{"compound": "Mg1 O7 S2", "space_group": "P-1, no. 2", "method": "HSE06", "calculated minimum vertical gap between the valence and conduction bands [eV]": 7.94, "density ρ [g/cm³]": 2.42, "E_hull (compound itself excluded from the hull) [meV per atom]": -81}
{"compound": "YO", "space_group": "R-3m", "method": "r2SCAN", "vibrational Helmholtz energy A_vib at 50 K [meV per atom]": 50, "vibrational Helmholtz energy A_vib at 100 K [meV per atom]": 47, "vibrational Helmholtz energy A_vib at 200 K [meV per atom]": 35, "vibrational Helmholtz energy A_vib at 298 K [meV per atom]": 14, "vibrational Helmholtz energy A_vib at 600 K [meV per atom]": -89, "vibrational Helmholtz energy A_vib at 1000 K [meV per atom]": -284}
{"compound": "α-NiMoO4", "method": "r2SCAN+U", "44 component of the elastic stiffness tensor in Voigt notation [GPa]": 41.1, "55 component of the elastic stiffness tensor in Voigt notation [GPa]": 50.1, "66 component of the elastic stiffness tensor in Voigt notation [GPa]": 70.2, "15 component of the elastic stiffness tensor in Voigt notation [GPa]": -7.8, "25 component of the elastic stiffness tensor in Voigt notation [GPa]": -1.6, "35 component of the elastic stiffness tensor in Voigt notation [GPa]": -26.2}
{"compound": "TlGa26SbAs26", "space_group": "F-43m", "method": "PBEsol", "formation energy per atom [eV atom⁻¹]": -0.28}
{"compound": "Cu2ZnInSe4", "space_group": "I-42m", "method": "r2SCAN", "atomic volume [Å³ per atom]": 23.0}
{"compound": "1T-SnSe2", "system": "CB electrons", "method": "HSE06+SOC", "thermopower at room temperature for a doping level of 1e+18 cm⁻³ [μV K⁻¹]": -525, "thermopower at room temperature for a doping level of 1e+19 cm⁻³ [μV K⁻¹]": -328, "thermopower at room temperature for a doping level of 1e+20 cm⁻³ [μV K⁻¹]": -149, "thermopower at room temperature for a doping level of 1e+21 cm⁻³ [μV K⁻¹]": -35}
{"compound": "Ir1 Pd1 Ta1", "space_group": "Cmcm, no. 63", "method": "r2SCAN", "EFG Vzz (Ta) [×10²¹ V/m²]": 6.82, "electric field gradient asymmetry η at the tantalum nucleus": 0.61, "unsigned quadrupole coupling constant (QCC) of Ta [MHz]": 523, "highest-frequency Ta NQR line [MHz]": 108, "EFG Vzz (Pd) [×10²¹ V/m²]": -7.41, "electric field gradient asymmetry η at the palladium nucleus": 0.77}
{"compound": "Al1 F6 Rb2 Tl1", "space_group": "Fm-3m, no. 225", "method": "r2SCAN", "ΔE_hull [meV per atom]": 14, "crystal binding energy relative to isolated atoms [eV atom⁻¹]": 4.42, "density ρ [g/cm³]": 4.90, "formation energy per atom including spin-orbit coupling [eV atom⁻¹]": -3.159}
{"compound": "Ti2NiGa", "space_group": "P4/mmm", "method": "r2SCAN", "average spin moment per Ti atom including induced moments [μ_B]": 0.74}
{"compound": "C2 Ge2 Pb3 Sn1", "space_group": "Pmm2, no. 25", "system": "+1.6% biaxial strain in the (001) plane", "method": "r2SCAN", "minimum optical phonon frequency ω_min at the Γ point (imaginary modes negative) [cm^-1]": 32.18}
{"compound": "Cu1 Mg2 O6 Te1", "space_group": "P1, no. 1", "method": "HSE06", "calculated band gap [eV]": 3.77}
{"compound": "Bi2 Cr1 In1 O6", "space_group": "P21/c, no. 14", "method": "r2SCAN+U", "formation energy per atom [eV atom⁻¹]": -1.72}
{"compound": "Hg1 Mg1 Te2", "space_group": "I-42d, no. 122", "system": "electron trapped by its own lattice distortion", "method": "r2SCAN+rVV10", "remark": "no self-trapped carrier was found", "polaron self-trapping energy [eV]": 0.00}
{"compound": "V2MoZrN4", "space_group": "P-6m2", "method": "HSE06", "bulk modulus B0 [GPa]": 327}
{"compound": "CoAs2", "space_group": "P21/c", "system": "Sn on As's site, site 4e at 0.35 0.63 0.13", "method": "r2SCAN with HSE06 band edges", "(0/-) charge transition level above the VBM [eV]": 0.01, "(0/-) charge transition level below the CBM [eV]": 0.27}
{"compound": "B2 Ir5 Y3", "space_group": "P4/mbm, no. 127", "method": "r2SCAN", "density of states at the Fermi level with spin-orbit coupling [per eV per atom]": 0.24, "cohesive energy with SOC [eV atom⁻¹]": 6.43}
{"compound": "Hf1 Ni2 P2 Y1", "space_group": "P63/mmc, no. 194", "method": "r2SCAN", "λ_dip (reflectance) [nm]": 520, "R at the reflectance dip [%]": 31}
{"compound": "orthorhombic La2CoO4", "space_group": "Cmce", "system": "(100) surface", "method": "r2SCAN", "remark": "may be polar", "surface energy σ [J m-2]": 1.69}
{"compound": "NiPdZn2", "space_group": "P4/mmm", "method": "r2SCAN", "width of the photon-energy range with hyperbolic dispersion [eV]": 0.00, "mean interband ε″ (800–2500 nm)": 17}
{"compound": "Al20 Cr2 Y1(111) surface", "space_group": "Fd-3m, no. 227", "system": "Y-terminated, with 3 Al beneath and, on the other side, terminated by 3 Al, with 3 Al and 6 Al beneath", "method": "r2SCAN", "avg. surface energy γs [J m-2]": 1.00, "average of the principal surface stresses (mean of both faces, tension positive) [N/m]": 2.3}
{"compound": "Ti2O3", "space_group": "Cm", "method": "r2SCAN+U", "hole effective mass along the b axis [m_0]": 3.3, "mh* at 25° from [101] [m_0]": 8.1, "mh* at 24° from [10−1] [m_0]": 44}
{"compound": "Na1 Nb3 O8", "space_group": "Ibam, no. 72", "system": "CB electrons", "method": "r2SCAN+SOC", "thermopower at 600 K for a doping level of 1e+18 cm⁻³ [μV K⁻¹]": -680, "thermopower at 600 K for a doping level of 1e+19 cm⁻³ [μV K⁻¹]": -482, "thermopower at 600 K for a doping level of 1e+20 cm⁻³ [μV K⁻¹]": -285, "thermopower at 600 K for a doping level of 1e+21 cm⁻³ [μV K⁻¹]": -106}
{"compound": "Cr1 Ni2 O5", "space_group": "I41/amd, no. 141", "method": "HSE06", "mean AM spin splitting at the HSE06 level [eV]": 0.064}
{"compound": "Ba6Sc2Al4O15", "space_group": "P2/c", "system": "Al on Sc's site", "method": "r2SCAN with HSE06 band edges", "remark": "further charges may be stable", "ZPL energy for electron capture by the +1 charge state [eV]": 4.25, "Franck–Condon shift for electron capture at charge +1 [eV]": 1.56, "mean phonon energy Eph for capture of an electron by the +1 charge state [meV]": 48, "lower bound on the Huang–Rhys factor S for electron capture in charge state +1": 32.3, "classical energy barrier to non-radiative electron capture by the defect in charge state +1 [eV]": 1.17, "luminescence band maximum for radiative capture of an electron by the defect with charge +1 [eV]": 2.70}
{"compound": "Ga1 La2 Pd9", "space_group": "Cmmm, no. 65", "method": "r2SCAN", "lightness in the CIE L*a*b* color space": 81, "CIE 1976 a* coordinate": 2, "CIE b*": 3, "colour coordinate C* (CIELAB)": 3}
{"compound": "Zr3TiSb4", "space_group": "P-6m2", "system": "P-6m2 order with 50% unlike pairs", "method": "MACE-MPA-0 (machine-learned potential)", "polycrystalline transverse sound velocity [km s⁻¹]": 2.680, "Debye temperature from elastic wave velocities [K]": 308.6}
{"compound": "Cd2 Hg1 S3", "space_group": "Cc, no. 9", "system": "antisite mercury on the cadmium sublattice (HgCd), site 4a at 0.5 0.08 0.5, in the growth that favours it most", "method": "r2SCAN+rVV10 with HSE06 band edges", "defect formation energy at the valence band maximum (q = +2) [eV]": 0.44, "defect formation energy at the valence band maximum (q = 0) [eV]": 0.08}
{"compound": "Ag1 Al1 Fr2 I6", "space_group": "Fm-3m, no. 225", "method": "r2SCAN+rVV10", "formation energy per atom [eV atom⁻¹]": -1.04}
{"compound": "K3CrW2O9", "space_group": "P-3m1", "method": "r2SCAN+U shifted to the HSE06 gap", "refractive index extrapolated to infinite wavelength": 2.26, "ion-clamped dielectric constant": 5.11, "index of refraction at 589 nm": 2.37, "double refraction at long wavelengths": 0.027, "Δn at 589 nm": 0.032, "Abbe coefficient": 15}
{"compound": "Au3 Cu12 Pd1", "space_group": "P4/mmm, no. 123", "method": "r2SCAN", "interband ε2 at 0.5 eV": 181, "interband ε2 at 0.75 eV": 62, "interband ε2 at 1 eV": 26, "interband ε2 at 1.25 eV": 12, "interband ε2 at 1.5 eV": 8.8, "interband ε2 at 2 eV": 10}
{"compound": "Pt4 S7 Se3 Sn1", "space_group": "P3m1, no. 156", "method": "rev-vdW-DF2", "electronic DOS in a window of about ±0.4 eV centered on the Fermi energy [states/eV per atom]": 0.143}
{"compound": "Cu1 O10 P2 Ti2", "space_group": "P21/c, no. 14", "method": "r2SCAN", "rms atomic displacement of copper per Cartesian direction at 298 K [Å]": 0.087, "rms atomic displacement of titanium per Cartesian direction at 298 K [Å]": 0.068, "rms atomic displacement of phosphorus per Cartesian direction at 298 K [Å]": 0.065, "rms atomic displacement of oxygen per Cartesian direction at 298 K [Å]": 0.094}